{"compound": "Na2PuCl6", "space_group": "C2/m", "method": "LDA+U", "remark": "another spin order may be lower", "magnetic moment [μB per formula unit]": 4.00}
{"compound": "Na4IrO4", "space_group": "I4/m", "method": "PBE", "remark": "other calculations of this phase find no net moment", "magnetic moment [μB per formula unit]": 3.00}
{"compound": "La24V7BO48", "space_group": "Pm", "method": "HSE06", "remark": "the magnetic order is undecided", "magnetic moment [μB per formula unit]": 14.00}
{"compound": "K3TlSe2", "space_group": "I-42d", "method": "HSE06", "magnetic moment [μB per formula unit]": 0.00}